Zr$_{4}$BN$_{2}$ (C2/m); DFT (r2SCAN); volume 14.8 Å3/atom
ordered Sr$_{0.2}$Ca$_{0.8}$Se (C2/m); r²SCAN and r²SCAN+rVV10; highest polar LO phonon frequency 260 cm⁻¹
HfTeS$_{4}$ (C2/m); r²SCAN+rVV10; bulk/shear modulus ratio 1.46; longitudinal sound velocity 3.63 km/s; sound velocity v$_{T}$ (shear mode) 2.17 km/s; average acoustic velocity 2.40 km/s; T$_{Debye}$ 249 K; κ$_{min}$ 0.54 W m⁻¹ K⁻¹
Zr2IrCo (R-3m), on the lattice of Ti2IrCo; hybrid DFT (HSE06); density of states N(E) averaged over approximately E$_{F}$ ± 0.4 eV 0.325 states/eV per atom; maximum local spin moment 1.698 μ_B
Ag$_{2}$HgGeS$_{4}$ (Pc), N on the S site (NS), 2a site at (0.61, 0.12, 0.99); r²SCAN with HSE06 band edges (remark: further charges may be stable); number of unpaired electrons (q = +2) 1; number of unpaired electrons (q = -1) 0.00
YCr$_{0.75}$Ti$_{0.25}$O$_{3}$ (Pnma), configurationally random alloy; hybrid DFT (HSE06); theoretical VBM–CBM gap 2.17 eV
Hf$_{3}$TeCl$_{7}$ (Cm); r²SCAN+rVV10 shifted to the HSE06 gap; theoretical optical absorption onset relative to E$_{g}$ 0.22 eV; optical absorption edge at 10 μm⁻¹ (direct transitions only) 2.85 eV; direct absorption coefficient at 589 nm 1.5 per μm; theoretical maximum power conversion efficiency of a 0.5 μm thick solar cell from direct absorption 20.9 %
In$_{5}$S$_{5}$Br (Pmn2$_{1}$); HSE06 + spin-orbit coupling; thermoelectric power of the undoped crystal at 900 K with density-of-states scattering -65 μV K⁻¹